Task: estimate the HSE06 result for Fe on Hf's site in amorphous HfSiO4 (mean over sites) (remark: this method missed its lab check; a learned potential made the glass; only 2 of 6 sites gave a value).
Answer: vertical transition level (-2 → -3) relative to the valence band maximum 6.89 eV and E_CBM − ε_vert(-2→-3) -0.94 eV

Q: What does HSE06 give for an Ir atom occupying a Si site in a-SiO (atomic ratio Si:O = 33.3:66.7) (site-to-site average) (remark: this method missed its lab check; a learned potential made the glass; HSE06 spreads holes too much in silica)?
A: The vertical transition level (+1 → 0) relative to the valence band maximum is 3.17 eV, the E_CBM − ε_vert(+1→0) is 4.32 eV, the vertical transition level (0 → +1) relative to the valence band maximum is 0.70 eV, the E_CBM − ε_vert(0→+1) is 6.80 eV, the vertical transition level (0 → -1) relative to the valence band maximum is 5.40 eV and the E_CBM − ε_vert(0→-1) is 2.09 eV.

Q: What does HSE06 give for a S atom occupying an O site in a-TeO (atomic ratio Te:O = 33.3:66.7) (site-to-site average) (remark: this method missed its lab check; a learned potential made the glass; only 2 of 6 sites gave a value)?
A: The vertical transition level (+1 → +2) relative to the valence band maximum is 0.21 eV and the E_CBM − ε_vert(+1→+2) is 3.70 eV.

Q: What does HSE06 give for Fe on In's site in amorphous In2O3 (mean over sites) (remark: this method missed its lab check; a learned potential made the glass)?
A: The vertical transition level (+1 → 0) relative to the valence band maximum is 2.30 eV, the E_CBM − ε_vert(+1→0) is -0.14 eV, the vertical transition level (-1 → 0) relative to the valence band maximum is 1.93 eV and the E_CBM − ε_vert(-1→0) is 0.18 eV.

Q: What does HSE06 give for a Cd atom occupying a Ge site in a-GeO (atomic ratio Ge:O = 33.3:66.7) (site-to-site average) (remark: this method missed its lab check; a learned potential made the glass)?
A: The vertical transition level (-1 → -2) relative to the valence band maximum is 5.00 eV, the E_CBM − ε_vert(-1→-2) is 0.22 eV, the vertical transition level (-2 → -1) relative to the valence band maximum is 1.81 eV and the E_CBM − ε_vert(-2→-1) is 3.41 eV.

Task: estimate the HSE06 result for a Mn atom occupying a Si site in a-SiNO (atomic ratio Si:N:O = 40:40:20) (site-to-site average) (remark: this method missed its lab check in oxides; a learned potential made the glass).
Answer: vertical transition level (-1 → -2) relative to the valence band maximum 4.31 eV, E_CBM − ε_vert(-1→-2) 0.37 eV, vertical transition level (-2 → -1) relative to the valence band maximum 2.29 eV and E_CBM − ε_vert(-2→-1) 2.40 eV

Q: What does HSE06 give for Y on Si's site in amorphous Si4O5N2 (mean over sites) (remark: this method missed its lab check in oxides; a learned potential made the glass; HSE06 spreads holes too much in silica; only 3 of 6 sites gave a value)?
A: The vertical transition level (-1 → 0) relative to the valence band maximum is 0.32 eV and the E_CBM − ε_vert(-1→0) is 5.25 eV.

Task: estimate the HSE06 result for a Hf atom occupying a La site in a-LaAlO (atomic ratio La:Al:O = 20:20:60) (site-to-site average) (remark: this method missed its lab check; a learned potential made the glass).
Answer: vertical transition level (0 → +1) relative to the valence band maximum 3.06 eV, E_CBM − ε_vert(0→+1) 2.21 eV, vertical transition level (-1 → 0) relative to the valence band maximum 3.22 eV and E_CBM − ε_vert(-1→0) 2.04 eV